Simulation summary

At the PBEsol level, TiRu2Nb (space group P4/mmm) shows a volume of the unit cell (4 atoms) of 59.24 Å³. At the r2SCAN+rVV10 level, Tl4Ru2OCl10 (space group I4/mmm) shows a cell volume V of 860.2 Å³ and a number of atoms in the cell of 34. According to PBEsol, Ge2BiSbTe2Se3 (space group Cm) has a conventional cell volume of 502.1 Å³, a number of atoms in the cell of 18 and a volume per atom of 27.90 Å³. According to r2SCAN+rVV10, GeC4F4 (space group P21212) has a volume of the unit cell of 198.4 Å³, a number of atoms in the cell of 18 and a volume per atom of 11.02 Å³. According to HSE06, Ni7Sn (space group P-6m2) (remark: doubtful: the cells may be in different spin or electronic states, so their differences needn't come from the stated change) has a unit cell volume of 99.57 Å³, a number of atoms in the cell of 8 and a volume per atom of 12.45 Å³. According to r2SCAN, HfBaN2 (space group P4/nmm) has a unit cell volume of 143.4 Å³ and a number of atoms in the cell of 8. At the PBE level, Al2CoFeAs2 (space group R-3m) shows a cell volume V (hexagonal axes, 18 atoms) of 270.7 Å³. At the PBEsol level, ZnHg2PbS4 (space group Pmm2) shows a cell volume V (8 atoms) of 202.8 Å³. At the vdW-DF-cx level, Al3SbAs2 (space group I-4m2) shows a cell volume (12 atoms) of 306.5 Å³ and a volume per atom of 25.54 Å³. At the r2SCAN+rVV10 level, Sc4GeTe4 (space group C2/m) shows a volume of the conventional unit cell (Z = 2) of 477.5 Å³ and a volume per atom of 26.53 Å³. At the PET-OMat-S (machine-learned potential) level, Sr2Cr3O5 (space group Cmmm) shows a unit-cell volume (20 atoms) of 291.4 Å³. According to r2SCAN, AlGaInBAsN3 (space group P1) has a cell volume V (Z = 1) of 101.2 Å³. According to r2SCAN+rVV10, As2Te2Se (space group P21) has a volume of the unit cell (20 atoms) of 584.0 Å³ and a volume per atom of 29.20 Å³. According to r2SCAN+rVV10, NaInGe2 (space group C2221) has a conventional cell volume (16 atoms) of 372.5 Å³. At the GFN1-xTB (tight binding) level, wurtzite SiGe (space group P63mc) shows a unit cell volume of 92.64 Å³ and a number of formula units Z of 2. At the LDA level, CuSr2O2I2 (space group I4/mmm) shows a volume of the unit cell (14 atoms) of 299.6 Å³.